First-principles data

Compound & Symmetry & Functional & Unscreened Drude ħω_p [eV] & Smallest principal Drude plasma energy ħω_p [eV] & Lowest volume plasmon energy Ep [eV] & Interband absorption onset energy [eV] & Transparency bandwidth above the plasmon resonance [eV] & Absorptance averaged over the solar spectrum in the opaque limit [%] \\
\hline
ErHCl & R-3m & r2SCAN+rVV10 & 1.61 & 0.44 & 3.87 & 0.43 & 2.10 & 72 \\